Simulation summary

| Formula | Space group | Method | Result |
|---|---|---|---|
| FeRh8 | I4/mmm | DFT (r2SCAN) | unit cell volume (Z = 2) 244.8 Å³ |
| AgTaP2 | R-3m, rhombohedral | DFT (PBE) | unit cell volume (hexagonal axes, 12 atoms) 211.2 Å³ |
| LuAgF4 | P4/mmm | DFT-LDA | unit cell volume 77.89 Å³; number of atoms in the cell 6; volume per atom 12.98 Å³ |
| SnGe3C8 | P3m1 | GFN1-xTB (tight binding) | unit cell volume 123.4 Å³; number of formula units Z 1 |